Computed values

With DFT (r2SCAN), we obtain for Sr6ZnTc2O12 (C2/m) a b-axis electron effective mass of 1.1 m₀ and an effective mass of electrons along the crystallographic a axis of 1.6 m₀.
With CHGNet 0.3.0 (machine-learned potential), we obtain for cubic perovskite CsCaBr3 (Pm-3m) (+1% uniaxial strain along [001]) an atomic volume of 38.8 Å³ per atom.
With hybrid DFT (HSE06), we obtain for a random solid solution of Sn0.619Pt0.381Se2 (P-3m1, no. 164) a theoretical electronic band gap of 1.34 eV.
Calculations on GaAl4N5 (I-4, no. 82) with DFT (r2SCAN) yield a volumetric mass density of 3.88 g cm⁻³, a decomposition energy ΔEd (compound minus competing phases) of 20 meV atom⁻¹ and a cohesive energy of 5.53 eV per atom.
Calculations on Ba3NiIr2O9 (P63/mmc, no. 194) with hybrid DFT (HSE06) yield a maximum hole effective mass over all directions of 12 m₀, a valence band DOS mass of 5.5 m₀ and a Nv at room temperature of 3.2e+20 cm^-3.
Calculations on ScAsS2 (P1) with mTASK yield a theoretical Eg (direct) of 2.100 eV.
With DFT (r2SCAN), we obtain for Ta12V (R-3m) an unscreened plasma energy of the conduction electrons of 2.80 eV, a minimum principal-axis bare plasma energy ħω_p,min of 2.49 eV, a ħω of the lowest plasmon of 21.48 eV, a solar absorptance αs (opaque) of 39 %, a visible light transmittance of a 10 nm film of 15 % and a hyperbolic window width of 0.00 eV.
With r2SCAN+rVV10, we obtain for CsPuGeSe3 (P21/m, no. 11) an occupied Ge 4s band center relative to the valence band maximum of -7.63 eV, a number of electrons in occupied 4p states per Ge atom of 2.1, a number of electrons in occupied 4p states per Se atom of 4.6 and an occupied Se 4p band center relative to the valence band maximum of -2.67 eV.
Calculations on Se on As's site in monoclinic As2Se3 (P21/c) (site 4e at 0.37 0.2 0.76, in the growth that favours it most) with r2SCAN+rVV10 with HSE06 band edges yield a formation energy in the +1 charge state with the Fermi level at the valence band maximum of 0.04 eV, a formation energy in the 0 charge state with the Fermi level at the valence band maximum of 0.85 eV and a formation energy in the -1 charge state with the Fermi level at the valence band maximum of 1.80 eV.
Calculations on 119Sn Mössbauer spectroscopy of Pd12Sn3Sb (P4/mmm, no. 123) with DFT (r2SCAN) yield a ⟨δ⟩ relative to CaSnO3 or SnO2 of 1.69 mm/s.
Calculations on PtAg3 (Pm-3m, no. 221) with hybrid DFT (HSE06) yield a minimum optical phonon frequency ω_min at the Γ point (imaginary modes negative) of 110.9 1/cm.
Calculations on Ba2ZnN2 (I4/mmm, no. 139) with DFT (r2SCAN) yield an upper limit of the phonon spectrum of 755 1/cm, a highest long-wavelength LO phonon frequency ωLO of 755 1/cm, a DOS-weighted average phonon frequency ωav of 210 1/cm, a Debye temperature θD from the average phonon frequency of 403 K, a largest frequency gap in the phonon band structure of 294 1/cm and a phonon zero-point energy EZP of 39.1 meV atom⁻¹.
With r2SCAN+rVV10, we obtain for K4PaNp3S8 (R-3m, no. 166) a theoretical electronic band gap of 0.00 eV.
Calculations on SnTeSe4 (P2/m) with hybrid DFT (HSE06) yield a theoretical smallest valence-to-conduction band separation at the same k-point of 1.04 eV, a theoretical SOC-corrected band gap of 0.22 eV and a theoretical spin-orbit-corrected direct band-gap energy of 0.97 eV.
Calculations on Mg3Nb2O8 (Cmce, no. 64) with r2SCAN with HSE06 band edges (remark: only lower bounds) yield a Fermi-level limit for hole doping measured upward from the top of the valence band of 1.63 eV and an n-type doping limit below the CBM of 0.83 eV.
With r2SCAN+U, we obtain for NiCr2GeO6 (R3) an average phonon frequency of the Ni atoms of 229 1/cm, an average phonon frequency of the Cr atoms of 326 1/cm, an average phonon frequency of the Ge atoms of 278 1/cm and an average phonon frequency of the O atoms of 500 1/cm.
With DFT (r2SCAN), we obtain for Y3Ni4Ge2Si2 (Immm, no. 71) a heat of formation of -0.80 eV per atom.
Calculations on Ba3Al3P5 (R-3c, no. 167) with r2SCAN+SOC yield a thermopower S (undoped, a direction, 900 K) of 345 μV K⁻¹ and an undoped thermopower at 900 K with ∇T along c of -356 μV K⁻¹.
With SCAN, we obtain for YCuSe2 (C2/m, no. 12) (remark: doubtful) an effective mass of electrons of 0.90 m₀.
With DFT (r2SCAN), we obtain for CaAu3Al2 (Pnma, no. 62) an EFG Vzz (Ca) of 2.47 ×10²¹ V/m², an EFG asymmetry parameter η at the Ca site of 0.53, an absolute value of the nuclear quadrupole coupling constant of calcium of 2.44 MHz, a highest NQR transition frequency for Ca of 0.507 MHz, an EFG Vzz (Al) of 1.32 ×10²¹ V/m² and an EFG asymmetry parameter η at the Al site of 0.80.
Calculations on KGdP2O7 (C2, no. 5) with DFT (r2SCAN) yield a Nv at room temperature of 4.8e+20 cm^-3, a spacing between the uppermost valence band and the next one of like spin of 0.06 eV and an energy separation between the spin-up and spin-down valence-band maxima of 0.08 eV.
Calculations on Sr2Ni3AgSb4 (P-4m2, no. 115) with DFT (r2SCAN) (remark: metallic, and in good metals electrons carry most of the heat) yield a ratio of bulk to shear moduli (K/G) of 2.51, a longitudinal wave speed cL of 4.07 km s⁻¹, a shear-wave speed cs of 2.07 km s⁻¹, an average sound velocity of 2.32 km s⁻¹, a characteristic Debye temperature Θ of 247 K and a lower limit of lattice thermal conductivity of 0.59 W/(m·K).
Calculations on InGaWO6 (P-31c) with r2SCAN shifted to the HSE06 gap yield a refractive index at 589 nm (E ⊥ c) of 2.29 and a nc(589 nm) of 2.19.
With r2SCAN with HSE06 band edges, we obtain for Li substituting for Cd (Li_Cd) in černýite (Cu2CdSnS4) (in the growth limit that most favours this defect) a formation energy in the 0 charge state with the Fermi level at the valence band maximum of 0.78 eV and a formation energy in the -1 charge state with the Fermi level at the valence band maximum of 0.84 eV.